Task: estimate the DSH result for Te at the Br position (Te(Br)) (next to 2 Na and 4 Tl) in NaTl3Br4 (No. 65) (25% Te).
Answer: calculated largest Eg near the Fermi energy 1.690 eV and calculated gap between the highest occupied and lowest unoccupied levels 0.000 eV

Task: estimate the HSEsol result for anti-ReO3 tricopper nitride.
Answer: calculated largest Eg near the Fermi energy 0.856 eV and calculated gap between the highest occupied and lowest unoccupied levels 0.856 eV
In the lab, it shows an optical gap of 1.92 eV (anti-ReO3, UV-vis absorption).

Task: estimate the HSE06 result for Ca2MnSnSe4 (No. 10).
Answer: calculated largest Eg near the Fermi energy 1.836 eV, calculated gap between the highest occupied and lowest unoccupied levels 1.836 eV and largest atomic spin magnetic moment 4.708 Bohr magnetons

Task: estimate the PBE0 result for CN (Pnnm).
Answer: calculated largest Eg near the Fermi energy 6.139 eV and calculated gap between the highest occupied and lowest unoccupied levels 6.139 eV

Task: estimate the PBEsol+D3(BJ) result for orthorhombic zinc germanium dinitride.
Answer: calculated largest Eg near the Fermi energy 1.889 eV and calculated gap between the highest occupied and lowest unoccupied levels 1.889 eV
Experiment gives it a band gap of 3.2 eV.

Task: estimate the PBEsol result for Cu3PS4 (Pmn21).
Answer: calculated largest Eg near the Fermi energy 1.096 eV and calculated gap between the highest occupied and lowest unoccupied levels 1.096 eV

Q: What does PBEsol+U give for CaScCuS3 (No. 63)?
A: The calculated largest Eg near the Fermi energy is 1.003 eV and the calculated gap between the highest occupied and lowest unoccupied levels is 1.003 eV.